## CdTe (110) [F-43m] on top of CdS (11-20) [P63mc]
r2SCAN+rVV10 results
work of separation: 0.26 J/m²
shortest interfacial contact distance: 2.58 angstrom
interface dipole Δ: -0.09 eV